DFT results

Formula; Symmetry; Method; Result
intermetallic FeCo2Al3; P4/mmm; PET-OMat-S (machine-learned potential); "volume of the unit cell 69.95 Å³; number of formula units Z 1"
manganese iron fluoride MnFeF6; P21/c; r2SCAN+U; "unit cell volume 203.5 Å³; number of formula units Z 2"
yttrium copper telluride Y6CuTe2; P-62m; r2SCAN+rVV10; "unit cell volume 241.4 Å³; number of atoms in the cell 9"
intermetallic NiRhGa2; P4/mmm; r²SCAN; "conventional cell volume (4 atoms) 51.48 Å³; volume per atom 12.87 Å³"
intermetallic NiInCu2; I-4m2; GGA-PBEsol; "unit cell volume 105.3 Å³; number of formula units Z 2"
rock-salt rubidium hydride; -; MACE-MPA-0 (machine-learned potential); "volume of the conventional unit cell 215.0 Å³; number of formula units Z 4"
barium tantalum arsenide Ba2TaAs3; Pnma; r2SCAN+rVV10; "conventional cell volume 745.7 Å³; number of atoms in the cell 24"
NaCoMn2O6; P1; r2SCAN+U; "volume of the unit cell (Z = 1) 118.6 Å³; volume per atom 11.86 Å³"